DFT (r2SCAN) run on LaVSi3 (P63/mmc) finished: magnetic moment = 0.00 μB/formula unit
r2SCAN+U run on ZnNiZrO₅ (Cc, No. 9) finished: magnetic moment = 0.00 μB per formula unit